Al4GeS4 (#205); r2SCAN meta-GGA; elastic constant C11 79.0 GPa; elastic constant C12 24.3 GPa; elastic constant C44 38.1 GPa
Ba2Pt4AuSn3 (#115); r2SCAN meta-GGA; bare Drude plasma energy 4.28 eV; smallest eigenvalue of the unscreened plasma frequency tensor 2.71 eV; lowest plasmon energy 11.45 eV; −Re(ε)/Im(ε) at a wavelength of 633 nm 0.32; absorptance averaged over the solar spectrum in the opaque limit 40 %; visible transmittance T_vis at a film thickness of 10 nm 36 %
BaCu4F12 (#229); HSE06 hybrid DFT; theoretical electronic band gap 0.0 eV
HfCuGe (#62); r2SCAN meta-GGA; real part of the relative permittivity at 633 nm 8.6; Im(ε) at 633 nm 19
ScNiSb (F-43m), on the lattice of LuNiSb; r2SCAN meta-GGA; isotropic shear modulus μ (Hill approximation) 60.16 GPa; Hill Young's modulus EH 144.2 GPa; second-order elastic constant C11 162.6 GPa; second-order elastic constant C12 38.20 GPa; second-order elastic constant C44 58.85 GPa
Sr3MnTi2O9 (#164), at T = 300 K; r2SCAN+U; lattice heat conductivity 7.7 W/(m·K); isotopically pure lattice thermal conductivity 7.7 W/(m·K); lattice thermal conductivity at a grain size of 100 nm 6.6 W/(m·K); lattice contribution to the thermal diffusivity 2.7 mm²/s; CV per unit volume 2.83 MJ/(m³ K); Cv-weighted anharmonic phonon linewidth as % of frequency 2.8
AlB2-type TiB2 (#191); MN12-L; DOS near EF (about ±0.4 eV) 0.132 states/eV per atom
MnTi2N3 (P-3m1); r2SCAN meta-GGA; theoretical electronic band gap 0.0 eV